Simulation summary

Calculations on Ba5 Pt2 Zn5 (space group No. 12) with r2SCAN yield a real part of the dielectric function at 633 nm of -6.8 and an imaginary part of the relative permittivity at 633 nm of 11.
With r2SCAN, we obtain for Pt1 Zn2 Zr1 (space group No. 216) a real part of the dielectric function at 633 nm of -2.0 and an imaginary part of the relative permittivity at 633 nm of 20.
Calculations on Y3PtAl3Sn2 (space group P-62m) with r2SCAN yield a real part of the dielectric function at 633 nm of 8.8 and an imaginary part of the relative permittivity at 633 nm of 22.
With r2SCAN, we obtain for MoNi2Rh (space group Pnma) a real part of the dielectric function at 633 nm of 8.5 and an imaginary part of the relative permittivity at 633 nm of 50.
With r2SCAN, we obtain for Hf1 Rh4 Sc1 Si2 (space group No. 38) a real part of the dielectric function at 633 nm of 10 and an imaginary part of the relative permittivity at 633 nm of 20.
With r2SCAN, we obtain for In3 Pd3 Zn1 (space group No. 166) a real part of the dielectric function at 633 nm of -7.4 and an imaginary part of the relative permittivity at 633 nm of 4.7.
Calculations on Rh with r2SCAN yield a real part of the dielectric function at 633 nm of -42 and an imaginary part of the relative permittivity at 633 nm of 33.
With r2SCAN, we obtain for Hf4 N1 (space group No. 221) a real part of the dielectric function at 633 nm of -0.70 and an imaginary part of the relative permittivity at 633 nm of 20.
With r²SCAN+U, we obtain for Cu1 Mn2 O6 (space group No. 162) a real part of the dielectric function at 633 nm of 6.7 and an imaginary part of the relative permittivity at 633 nm of 5.7.
With r2SCAN, we obtain for YRhPdAu (space group Pmmm) a real part of the dielectric function at 633 nm of 13 and an imaginary part of the relative permittivity at 633 nm of 22.
Calculations on Ge3 Sr1 (space group No. 139) with r2SCAN yield a real part of the dielectric function at 633 nm of -5.6 and an imaginary part of the relative permittivity at 633 nm of 15.
With r²SCAN+rVV10, we obtain for Pd1 Rh1 Se4 (space group No. 10) a real part of the dielectric function at 633 nm of 0.00 and an imaginary part of the relative permittivity at 633 nm of 25.
With r2SCAN, we obtain for Ru1 Sc1 Sn1 (space group No. 129) a real part of the dielectric function at 633 nm of 5.2 and an imaginary part of the relative permittivity at 633 nm of 14.
With r2SCAN, we obtain for Pt9 Zn1 Zr2 (space group No. 123) a real part of the dielectric function at 633 nm of 14 and an imaginary part of the relative permittivity at 633 nm of 38.
Calculations on Ta2WSi6 (space group C222) with r2SCAN yield a real part of the dielectric function at 633 nm of 23 and an imaginary part of the relative permittivity at 633 nm of 19.
Calculations on Ca4 Pt1 Sn3 (space group No. 25) with r2SCAN yield a real part of the dielectric function at 633 nm of 5.3 and an imaginary part of the relative permittivity at 633 nm of 15.